Compound  Theory  Remark  Result
TiN(100) (Fm-3m) on a LaSeF(10-10) (P63/mmc) substrate  r²SCAN+rVV10  this method failed a lab check: work of separation  work of separation 0.659 J m⁻²
MgO(100) (Fm-3m) on a GaAs(100) (F-43m) substrate, fit 2  r²SCAN+rVV10  -  work of separation 0.716 J m⁻²; minimum interfacial distance 2.01 Å; interface dipole potential step ΔV -1.87 eV
Cu3TaS4(110) (P-43m) on a TiPtSn(110) (F-43m) substrate  r²SCAN+rVV10  -  work of separation 1.51 J m⁻²; minimum interfacial distance 2.28 Å; interface dipole potential step ΔV 0.69 eV
AlN(10-10) (P63mc) on a Cu2CdSiS4(110) (Pmn21) substrate  r²SCAN+rVV10  -  work of separation 0.91 J m⁻²; minimum interfacial distance 1.97 Å; interface dipole potential step ΔV -0.69 eV
Bi2GeTe4(0001) (R-3m) on a MgF2(110) (P42/mnm) substrate  r²SCAN+rVV10  -  work of separation 0.22 J m⁻²; minimum interfacial distance 2.97 Å; interface dipole potential step ΔV -0.23 eV
Fe(100) (Im-3m) on a GeO2(100) (P42/mnm) substrate  r²SCAN+rVV10  this method failed a lab check: work of separation  work of separation 2.36 J m⁻²
Sr2TiO4(001) (I4/mmm) on a CuInS2(110) (I-42d) substrate, fit 2  r²SCAN+rVV10  -  work of separation 0.913 J m⁻²; minimum interfacial distance 2.09 Å; interface dipole potential step ΔV -3.12 eV
HfO2(101) (P42/nmc) on a WS2(0001) (P63/mmc) substrate  r²SCAN+rVV10  -  work of separation 0.354 J m⁻²; minimum interfacial distance 2.92 Å; interface dipole potential step ΔV 0.0803 eV
RhSi(111) (P213) on a SrAg5(0001) (P6/mmm) substrate  r²SCAN+rVV10  -  work of separation 2.44 J m⁻²; minimum interfacial distance 2.52 Å; work function of RhSi minus that of SrAg5 1.34 eV
Fm-3m ErSb(100) on R-3c CaCO3(0001)  r²SCAN+rVV10  this method failed a lab check: work of separation  work of separation 0.720 J m⁻²
AlGa3N4(010) (Cm) [wurtzite (11-20)] on a RbO(011) (Immm) substrate  r²SCAN+rVV10  -  work of separation 0.60 J m⁻²; minimum interfacial distance 1.93 Å; interface dipole potential step ΔV 2.49 eV
Pd(110) (Fm-3m) on a WO3(001) (P4/nmm) substrate, fit 2  r²SCAN+rVV10  this method failed a lab check: work of separation  work of separation 0.815 J m⁻²